{"compound": "hexagonal CdCaPH", "space_group": "P63mc, #186", "method": "DFT-r2SCAN", "directionally averaged hole effective mass (harmonic mean) [m_0]": 0.651}
{"compound": "monoclinic CuLaTeS", "space_group": "P21/c, #14", "method": "HSE06 + spin-orbit coupling", "σ/τ at zero doping and T = 600 K [×10¹⁸ per Ω m s]": 0.00067, "σ/τ at zero doping and T = 900 K [×10¹⁸ per Ω m s]": 0.021}